r2SCAN+U gives the cesium rubidium plutonium fluoride Cs3Rb2PuF9 in P-3m1 a saturation magnetisation μ_0M_s of 0.12 T. r2SCAN+rVV10 gives elpasolite Cs2KEuCl6 a saturation magnetisation μ_0M_s of 0.20 T. r2SCAN predicts that the chromium selenide Cr5Se8 in P-3m1 has a saturation magnetisation μ_0M_s of 0.36 T and a DOS spin polarization at EF of 78 %. r2SCAN+rVV10 gives the europium indium phosphide Eu3In2P4 in Pnnm a saturation magnetisation μ_0M_s of 1.10 T and a DOS spin polarization at EF of 71 %. r2SCAN+U+rVV10 predicts that the potassium cobalt vanadium chloride KCoVCl6 in C2 has a saturation magnetisation μ_0M_s of 0.050 T. r2SCAN+rVV10 gives the cesium palladium arsenide Cs5PdAs2 in P63/mmc a saturation magnetisation μ_0M_s of 0.036 T and a DOS spin polarization at EF of -96 %. r2SCAN gives the Ni-Pt-Sn compound Ni3Pt4Sn in I4/mmm a saturation magnetisation μ_0M_s of 0.34 T and a DOS spin polarization at EF of -56 %. r2SCAN predicts that the lanthanum tin oxide La4Sn2O in I4/mmm has a saturation magnetisation μ_0M_s of 0.085 T and a DOS spin polarization at EF of 47 %. r2SCAN predicts that the Fe-Rh-Zn-Ga compound FeRh4ZnGa2 in P4/mmm has a saturation magnetisation μ_0M_s of 0.50 T and a DOS spin polarization at EF of -9 %. r2SCAN predicts that the Zr-Fe-Ni compound Zr2Fe3Ni4 in C2/m has a saturation magnetisation μ_0M_s of 0.75 T and a DOS spin polarization at EF of -33 %. r2SCAN predicts that the cerium rhodium silicide Ce4Rh4Si3 in C2/c has a saturation magnetisation μ_0M_s of 0.19 T and a DOS spin polarization at EF of 50 %. r2SCAN predicts that the Ba-Pt-Ag compound Ba6PtAg in P-31c has a saturation magnetisation μ_0M_s of 0.013 T and a DOS spin polarization at EF of -2 %.